Simulation summary

| Formula | Space group | Theory | Unit cell volume [Å³] | Number of atoms in the cell | Volume per atom [Å³] |
|---|---|---|---|---|---|
| NbCoSn | F-43m | r²SCAN | 208.6 | 12 | 17.38 |